DFT results

orthorhombic TaRhPt$_2$ in Amm2 was studied in r²SCAN, where its V/N equals 15.2 A^3/atom.
Within r²SCAN, rhombohedral TeSeO$_6$ in R$\bar{3}$ (under uniaxial strain of +2.4% in the [0001] direction) is found to have a V/N of 10.5 A^3/atom.